Within r2SCAN+rVV10 with HSE06 band edges, C2/m Zn$_2$V$_2$O$_7$(110) with a Fm$\bar{3}$m TiN(100) overlayer, coincidence cell 2 (remark: this method failed a lab check: a barrier's change between two metals on one substrate) is found to have an electron barrier of 0.296 eV and a hole barrier of 3.16 eV.

Within r2SCAN with HSE06 band edges, Zr5Si3 on H-terminated diamond(111) (remark: this method failed its lab check) is found to have an electron barrier of 4.43 eV and a hole barrier of 0.87 eV.

GaAs(110) covered by HfW$_2$ was studied in r2SCAN with HSE06 band edges (remark: this method failed its lab check), where its electron barrier equals 0.48 eV and its hole barrier equals 0.75 eV.

Within r2SCAN+rVV10 with HSE06 band edges, Pm-3m FeNi3(110) on Pn-3m Ag2O(110) (remark: this method failed a lab check: a barrier's change between two metals on one substrate) is found to have an electron barrier of 0.03 eV and a hole barrier of 1.00 eV.

Cd$_2$SeTe(001) covered by Ba was studied in r2SCAN with HSE06 band edges (remark: this method failed a lab check: a barrier's change between two contacts on one III–V crystal; this method failed a lab check: a barrier's change between two nitrides or other such compounds on Si or Ge), where its electron barrier equals -0.23 eV and its hole barrier equals 1.33 eV.

Within r2SCAN with HSE06 band edges, ZnTe(001) covered by WGe$_2$ (remark: this method failed a lab check: a barrier's change between two contacts on one III–V crystal; this method failed a lab check: a barrier's change between two nitrides or other such compounds on Si or Ge) is found to have an electron barrier of 1.30 eV and a hole barrier of 0.66 eV.

a Ta(110)/LiTaO$_3$(11$\bar{2}$0) (lithium niobate structure) stack was studied in r2SCAN+rVV10 with HSE06 band edges, where its electron barrier equals 1.18 eV.

Pnma SrV$_2$O$_6$(001) with an I4/mcm W$_5$Si$_3$(110) overlayer was studied in r2SCAN+rVV10 with HSE06 band edges (remark: this method failed a lab check: a barrier's change between two metals on one substrate), where its electron barrier equals 0.61 eV and its hole barrier equals 3.59 eV.

Within r2SCAN+rVV10 with HSE06 band edges, the Au(110)–single-layer WSi$_2$N$_4$ interface (remark: this method failed a lab check: a barrier's change between two contacts, against spectra) is found to have an electron barrier of 1.30 eV and a hole barrier of 1.39 eV.

Sc(0001) on CaF2(111) (fluorite structure) was studied in r2SCAN+rVV10 with HSE06 band edges, where its electron barrier equals 1.95 eV.

Within r2SCAN+rVV10 with HSE06 band edges, Fm-3m AcH2(110) on Fd-3m MgAl2O4(110) (remark: this method failed a lab check: a barrier's change between two metals on one substrate) is found to have an electron barrier of 2.03 eV and a hole barrier of 5.24 eV.

C2/m HgCdO$_2$(010) with a Fm$\bar{3}$m NbN(100) overlayer was studied in r2SCAN+rVV10 with HSE06 band edges (remark: this method failed a lab check: a barrier's change between two metals on one substrate), where its electron barrier equals -0.0195 eV and its hole barrier equals 1.87 eV.